* ZnPtRuMn in F-43m, cubic: r2SCAN meta-GGA volume of the conventional unit cell 220.6 Å³, number of formula units Z 4, volume per atom 13.79 Å³
* LiCrO5As in Pc, monoclinic: r²SCAN+U unit cell volume (16 atoms) 184.6 Å³
* In2Ti2N in R-3m, rhombohedral: HSE06 hybrid DFT unit cell volume (hexagonal axes) 244.7 Å³, number of atoms in the cell 15
* AlBiNa4O6 in C2, monoclinic: r2SCAN meta-GGA volume of the unit cell 276.5 Å³, number of formula units Z 2